Calculated properties

When La₃Ru₂Ge₄ in C2/m is calculated with DFT-r2SCAN, the energy above the hull (EAH) is 43 meV atom⁻¹, the crystal binding energy relative to isolated atoms is 5.22 eV per atom, the total density of states (TDOS) at EF is 0.54 per eV per atom, the bare Sommerfeld coefficient is 11.43 mJ/(mol K²) and the density is 7.49 g/cm^3.